DFT results

PrOs2 (Fd-3m) by PBEsol with Hubbard-I f levels -> theoretical gap in the Hubbard-I limit, where it is zero or a 4f level sets it 0.00 eV